DFT-HSE06 predicts that a scandium dopant on a zirconium site complexed with an yttrium dopant on a zirconium site in monoclinic zirconia has a μ_spin(q = -2) of 0 Bohr magnetons.